Simulation summary

a-Se62Sb28Te10
functional: r2SCAN+rVV10
remark: a learned potential made the glass
mean Born effective charge (BEC) on antimony atoms: 3.12 e
mean Born effective charge (BEC) on selenium atoms: -1.61 e
mean Born effective charge (BEC) on tellurium atoms: 1.20 e

amorphous Bi40Ta12Te48 oxide
functional: r2SCAN+rVV10
remark: a learned potential made the glass
mean Born effective charge (BEC) on bismuth atoms: 4.45 e
mean Born effective charge (BEC) on oxygen atoms: -2.40 e
mean Born effective charge (BEC) on tantalum atoms: 6.27 e
mean Born effective charge (BEC) on tellurium atoms: 4.07 e

amorphous Si50Al40Ge10 oxide
functional: r2SCAN+rVV10
remark: a learned potential made the glass
mean Born effective charge (BEC) on aluminum atoms: 2.73 e
mean Born effective charge (BEC) on germanium atoms: 3.15 e
mean Born effective charge (BEC) on oxygen atoms: -1.68 e
mean Born effective charge (BEC) on silicon atoms: 3.23 e

amorphous Ta65Hf35 oxide
functional: r2SCAN+rVV10
remark: a learned potential made the glass
mean Born effective charge (BEC) on hafnium atoms: 5.18 e
mean Born effective charge (BEC) on oxygen atoms: -2.44 e
mean Born effective charge (BEC) on tantalum atoms: 5.94 e

a-Ta2O5-TiO2-SiO2 (molar ratio 66.7:21.7:11.7)
functional: r2SCAN+rVV10
remark: a learned potential made the glass
mean Born effective charge (BEC) on oxygen atoms: -2.45 e
mean Born effective charge (BEC) on silicon atoms: 4.22 e
mean Born effective charge (BEC) on tantalum atoms: 6.18 e
mean Born effective charge (BEC) on titanium atoms: 4.95 e

a-In2O3-Ga2O3-HfO2 (molar ratio 49.5:33.9:16.5)
functional: r2SCAN+rVV10
remark: a learned potential made the glass
mean Born effective charge (BEC) on gallium atoms: 2.99 e
mean Born effective charge (BEC) on hafnium atoms: 4.86 e
mean Born effective charge (BEC) on indium atoms: 3.26 e
mean Born effective charge (BEC) on oxygen atoms: -2.14 e

a-La2O3-Al2O3-ZrO2 (molar ratio 50.5:29.7:19.8)
functional: r2SCAN+rVV10
remark: a learned potential made the glass
mean Born effective charge (BEC) on aluminum atoms: 2.66 e
mean Born effective charge (BEC) on lanthanum atoms: 4.03 e
mean Born effective charge (BEC) on oxygen atoms: -2.35 e
mean Born effective charge (BEC) on zirconium atoms: 4.73 e

a-Si40Te60
functional: r2SCAN+rVV10
remark: a learned potential made the glass
mean Born effective charge (BEC) on silicon atoms: 1.37 e
mean Born effective charge (BEC) on tellurium atoms: -0.92 e

a-B2O3-CaO (molar ratio 46:54)
functional: r2SCAN+rVV10
remark: a learned potential made the glass
mean Born effective charge (BEC) on boron atoms: 2.13 e
mean Born effective charge (BEC) on calcium atoms: 2.38 e
mean Born effective charge (BEC) on oxygen atoms: -1.68 e

a-Si0.95Al0.05O0.21N1.18
functional: r2SCAN+rVV10
remark: a learned potential made the glass
mean Born effective charge (BEC) on aluminum atoms: 2.76 e
mean Born effective charge (BEC) on nitrogen atoms: -2.40 e
mean Born effective charge (BEC) on oxygen atoms: -2.05 e
mean Born effective charge (BEC) on silicon atoms: 3.28 e

amorphous Nb62Ti20Al11Si7 oxide
functional: r2SCAN+rVV10
remark: a learned potential made the glass
mean Born effective charge (BEC) on aluminum atoms: 3.50 e
mean Born effective charge (BEC) on niobium atoms: 6.05 e
mean Born effective charge (BEC) on oxygen atoms: -2.42 e
mean Born effective charge (BEC) on silicon atoms: 4.08 e
mean Born effective charge (BEC) on titanium atoms: 5.11 e

a-In2O3-SiO2 (molar ratio 61.3:38.7)
functional: r2SCAN+rVV10
remark: a learned potential made the glass
mean Born effective charge (BEC) on indium atoms: 3.25 e
mean Born effective charge (BEC) on oxygen atoms: -2.01 e
mean Born effective charge (BEC) on silicon atoms: 3.26 e

a-SiO2-K2O-MgO (molar ratio 71.8:17.6:10.6)
functional: r2SCAN+rVV10
remark: a learned potential made the glass; the cells have voids
mean Born effective charge (BEC) on potassium atoms: 1.17 e
mean Born effective charge (BEC) on magnesium atoms: 1.90 e
mean Born effective charge (BEC) on oxygen atoms: -1.60 e
mean Born effective charge (BEC) on silicon atoms: 2.98 e

a-Al0.39Si0.31Hf0.21Zr0.09O0.72N0.72
functional: r2SCAN+rVV10
remark: a learned potential made the glass
mean Born effective charge (BEC) on aluminum atoms: 2.81 e
mean Born effective charge (BEC) on hafnium atoms: 4.57 e
mean Born effective charge (BEC) on nitrogen atoms: -2.62 e
mean Born effective charge (BEC) on oxygen atoms: -2.23 e
mean Born effective charge (BEC) on silicon atoms: 3.28 e
mean Born effective charge (BEC) on zirconium atoms: 4.67 e

amorphous Si69Al17Ca14 oxide
functional: r2SCAN+rVV10
remark: a learned potential made the glass
mean Born effective charge (BEC) on aluminum atoms: 2.66 e
mean Born effective charge (BEC) on calcium atoms: 2.34 e
mean Born effective charge (BEC) on oxygen atoms: -1.67 e
mean Born effective charge (BEC) on silicon atoms: 3.17 e

a-HfO2-Al2O3-ZrO2 (molar ratio 72:22:6.1)
functional: r2SCAN+rVV10
remark: a learned potential made the glass
mean Born effective charge (BEC) on aluminum atoms: 3.03 e
mean Born effective charge (BEC) on hafnium atoms: 4.81 e
mean Born effective charge (BEC) on oxygen atoms: -2.28 e
mean Born effective charge (BEC) on zirconium atoms: 4.84 e

a-ZrO2-HfO2-TiO2-La2O3 (molar ratio 40.4:29.5:20.8:9.3)
functional: r2SCAN+rVV10
remark: a learned potential made the glass
mean Born effective charge (BEC) on hafnium atoms: 5.05 e
mean Born effective charge (BEC) on lanthanum atoms: 4.39 e
mean Born effective charge (BEC) on oxygen atoms: -2.56 e
mean Born effective charge (BEC) on titanium atoms: 4.69 e
mean Born effective charge (BEC) on zirconium atoms: 5.09 e

amorphous Hf60Y40 oxide
functional: r2SCAN+rVV10
remark: a learned potential made the glass
mean Born effective charge (BEC) on hafnium atoms: 4.82 e
mean Born effective charge (BEC) on oxygen atoms: -2.47 e
mean Born effective charge (BEC) on yttrium atoms: 3.87 e

a-TiO2-Ga2O3-GeO2-SiO2 (molar ratio 35.1:17:24.6:23.4)
functional: r2SCAN+rVV10
remark: a learned potential made the glass
mean Born effective charge (BEC) on gallium atoms: 3.03 e
mean Born effective charge (BEC) on germanium atoms: 3.57 e
mean Born effective charge (BEC) on oxygen atoms: -1.96 e
mean Born effective charge (BEC) on silicon atoms: 3.55 e
mean Born effective charge (BEC) on titanium atoms: 4.30 e

a-Al2O3-GeO2-SiO2 (molar ratio 37.9:55.2:6.9)
functional: r2SCAN+rVV10
remark: a learned potential made the glass
mean Born effective charge (BEC) on aluminum atoms: 2.87 e
mean Born effective charge (BEC) on germanium atoms: 3.37 e
mean Born effective charge (BEC) on oxygen atoms: -1.80 e
mean Born effective charge (BEC) on silicon atoms: 3.25 e

a-Y2O3-HfO2-ZrO2-SiO2 (molar ratio 37.9:27.6:27.6:6.9)
functional: r2SCAN+rVV10
remark: a learned potential made the glass
mean Born effective charge (BEC) on hafnium atoms: 4.78 e
mean Born effective charge (BEC) on oxygen atoms: -2.43 e
mean Born effective charge (BEC) on silicon atoms: 3.29 e
mean Born effective charge (BEC) on yttrium atoms: 3.82 e
mean Born effective charge (BEC) on zirconium atoms: 4.92 e

amorphous Ca38B37Si25 oxide
functional: r2SCAN+rVV10
remark: a learned potential made the glass
mean Born effective charge (BEC) on boron atoms: 2.13 e
mean Born effective charge (BEC) on calcium atoms: 2.36 e
mean Born effective charge (BEC) on oxygen atoms: -1.71 e
mean Born effective charge (BEC) on silicon atoms: 3.11 e

a-Si0.75Ba0.15Al0.1O1.4N0.27
functional: r2SCAN+rVV10
remark: a learned potential made the glass; the cells have voids
mean Born effective charge (BEC) on aluminum atoms: 2.76 e
mean Born effective charge (BEC) on barium atoms: 2.59 e
mean Born effective charge (BEC) on nitrogen atoms: -2.07 e
mean Born effective charge (BEC) on oxygen atoms: -1.76 e
mean Born effective charge (BEC) on silicon atoms: 3.15 e

a-SiO2-MgO-Y2O3 (molar ratio 59.6:34:6.4)
functional: r2SCAN+rVV10
remark: a learned potential made the glass
mean Born effective charge (BEC) on magnesium atoms: 2.04 e
mean Born effective charge (BEC) on oxygen atoms: -1.74 e
mean Born effective charge (BEC) on silicon atoms: 3.11 e
mean Born effective charge (BEC) on yttrium atoms: 3.55 e

amorphous As28Te65Se7
functional: r2SCAN+rVV10
remark: a learned potential made the glass
mean Born effective charge (BEC) on arsenic atoms: 1.13 e
mean Born effective charge (BEC) on selenium atoms: -1.49 e
mean Born effective charge (BEC) on tellurium atoms: -0.27 e

a-Al0.38Si0.31B0.16Mg0.15O0.96N0.41
functional: r2SCAN+rVV10
remark: a learned potential made the glass
mean Born effective charge (BEC) on aluminum atoms: 2.70 e
mean Born effective charge (BEC) on boron atoms: 2.03 e
mean Born effective charge (BEC) on magnesium atoms: 2.08 e
mean Born effective charge (BEC) on nitrogen atoms: -2.12 e
mean Born effective charge (BEC) on oxygen atoms: -1.82 e
mean Born effective charge (BEC) on silicon atoms: 3.10 e

a-SiO2-GeO2-ZrO2 (30 mol% GeO2 and 12 mol% ZrO2, balance SiO2)
functional: r2SCAN+rVV10
remark: a learned potential made the glass; the cells have voids
mean Born effective charge (BEC) on germanium atoms: 3.28 e
mean Born effective charge (BEC) on oxygen atoms: -1.72 e
mean Born effective charge (BEC) on silicon atoms: 3.32 e
mean Born effective charge (BEC) on zirconium atoms: 4.33 e

a-ZrO2-TeO2 (35 mol% ZrO2, balance TeO2)
functional: r2SCAN+rVV10
remark: a learned potential made the glass
mean Born effective charge (BEC) on oxygen atoms: -2.27 e
mean Born effective charge (BEC) on tellurium atoms: 4.14 e
mean Born effective charge (BEC) on zirconium atoms: 5.35 e

a-Se37Ge30Te18Sb15
functional: r2SCAN+rVV10
remark: a learned potential made the glass
mean Born effective charge (BEC) on germanium atoms: 2.18 e
mean Born effective charge (BEC) on antimony atoms: 2.75 e
mean Born effective charge (BEC) on selenium atoms: -2.01 e
mean Born effective charge (BEC) on tellurium atoms: -1.73 e

a-B74N26 (density 2.911 g/cm³)
functional: r2SCAN+rVV10
remark: a learned potential made the glass
mean Born effective charge (BEC) on boron atoms: 0.83 e
mean Born effective charge (BEC) on nitrogen atoms: -2.38 e